Calculated properties

Within r²SCAN, G-phase Ni₁₆Mg₆Ge₇ is found to have an EFG Vzz (Mg) of 0.73 ×10²¹ V/m², a η of the EFG at Mg of 0.00, a Mg NQCC (absolute value) of 3.52 MHz and a highest nuclear quadrupole resonance frequency of magnesium of 1.05 MHz.
monoclinic Cu₂TlBrCl₂ in P2₁/m, no. 11 was studied in r²SCAN+rVV10, where its EFG Vzz (Tl) equals 3.03 ×10²¹ V/m², its η of the EFG at Tl equals 0.11, its EFG Vzz (Cu) equals -2.68 ×10²¹ V/m², its η of the EFG at Cu equals 0.94, its Cu NQCC (absolute value) equals 14.2 MHz and its highest nuclear quadrupole resonance frequency of copper equals 8.10 MHz.
Within r²SCAN, tetragonal LaHO in P4/nmm, no. 129 is found to have an EFG Vzz (O) of -0.43 ×10²¹ V/m², a η of the EFG at O of 0.20, an O NQCC (absolute value) of 0.264 MHz, a highest nuclear quadrupole resonance frequency of oxygen of 0.078 MHz, an EFG Vzz (H) of -0.066 ×10²¹ V/m² and a η of the EFG at H of 0.39.
Within r²SCAN+rVV10, rhombohedral HgPbAg₂Br₆ in R3, no. 146 is found to have an EFG Vzz (Pb) of 4.42 ×10²¹ V/m² and a η of the EFG at Pb of 0.00.
Within r²SCAN+rVV10, rhombohedral ZrNa₂Br₆ in R3̄, no. 148 is found to have an EFG Vzz (Na) of 0.136 ×10²¹ V/m², a η of the EFG at Na of 0.00, a Na NQCC (absolute value) of 0.342 MHz, a highest nuclear quadrupole resonance frequency of sodium of 0.171 MHz, an EFG Vzz (Zr) of -0.135 ×10²¹ V/m² and a η of the EFG at Zr of 0.00.
triclinic CrGaMn₂O₆ in P1, no. 1 was studied in r²SCAN+U, where its EFG Vzz (Ga) equals 2.90 ×10²¹ V/m², its η of the EFG at Ga equals 0.71, its Ga NQCC (absolute value) equals 12.0 MHz, its highest nuclear quadrupole resonance frequency of gallium equals 6.47 MHz, its EFG Vzz (Cr) equals 1.04 ×10²¹ V/m² and its η of the EFG at Cr equals 0.96.
Within r²SCAN, tetragonal Fe₂LaP₂ in I4/mmm, no. 139 is found to have an EFG Vzz (P) of -0.72 ×10²¹ V/m² and a η of the EFG at P of 0.00.
monoclinic CuYSrS₃ in P2₁/m, no. 11 was studied in r²SCAN, where its EFG Vzz (Sr) equals 1.71 ×10²¹ V/m², its η of the EFG at Sr equals 0.11, its Sr NQCC (absolute value) equals 12.6 MHz, its highest nuclear quadrupole resonance frequency of strontium equals 2.10 MHz, its EFG Vzz (Y) equals -1.43 ×10²¹ V/m² and its η of the EFG at Y equals 0.86.
Within r²SCAN, tetragonal MnCuTlSe₂ in I4̄m2, no. 119 is found to have an EFG Vzz (Mn) of 0.95 ×10²¹ V/m², a η of the EFG at Mn of 0.02, a Mn NQCC (absolute value) of 7.58 MHz, a highest nuclear quadrupole resonance frequency of manganese of 2.27 MHz, an EFG Vzz (Se) of 4.17 ×10²¹ V/m² and a η of the EFG at Se of 0.83.
monoclinic In₂Au₄Ag₃ in C2/m, no. 12 was studied in r²SCAN, where its EFG Vzz (In) equals 0.53 ×10²¹ V/m², its η of the EFG at In equals 0.98, its In NQCC (absolute value) equals 9.86 MHz and its highest nuclear quadrupole resonance frequency of indium equals 1.51 MHz.
Within r²SCAN, NaCa2C3H in P4/mbm is found to have an EFG Vzz (Na) of -1.56 ×10²¹ V/m², a η of the EFG at Na of 0.00, a Na NQCC (absolute value) of 3.92 MHz, a highest nuclear quadrupole resonance frequency of sodium of 1.96 MHz, an EFG Vzz (Ca) of 1.84 ×10²¹ V/m² and a η of the EFG at Ca of 0.65.
Within r²SCAN, monoclinic InAu₃Ge in P2₁/m, no. 11 is found to have an EFG Vzz (In) of -7.87 ×10²¹ V/m², a η of the EFG at In of 0.61, an In NQCC (absolute value) of 147 MHz, a highest nuclear quadrupole resonance frequency of indium of 23.7 MHz, an EFG Vzz (Ge) of 12.7 ×10²¹ V/m² and a η of the EFG at Ge of 0.73.
tetragonal CrF₃ in P4/mbm, no. 127 was studied in r²SCAN+U, where its EFG Vzz (Cr) equals 0.117 ×10²¹ V/m², its η of the EFG at Cr equals 0.00, its Cr NQCC (absolute value) equals 0.424 MHz and its highest nuclear quadrupole resonance frequency of chromium equals 0.212 MHz.
La5Ag2Au5 in C2/m was studied in r²SCAN, where its EFG Vzz (Ag) equals 13.5 ×10²¹ V/m² and its η of the EFG at Ag equals 0.64.
Within r²SCAN, monoclinic Rh₂RuCoLa₈ in P2/m, no. 10 is found to have an EFG Vzz (Co) of 2.34 ×10²¹ V/m², a η of the EFG at Co of 0.75, a Co NQCC (absolute value) of 23.8 MHz, a highest nuclear quadrupole resonance frequency of cobalt of 4.79 MHz, an EFG Vzz (Ru) of 4.03 ×10²¹ V/m² and a η of the EFG at Ru of 0.32.
orthorhombic Pt₂Ni in Cmcm, no. 63 was studied in r²SCAN, where its EFG Vzz (Ni) equals 5.03 ×10²¹ V/m², its η of the EFG at Ni equals 0.59, its Ni NQCC (absolute value) equals 19.7 MHz and its highest nuclear quadrupole resonance frequency of nickel equals 10.4 MHz.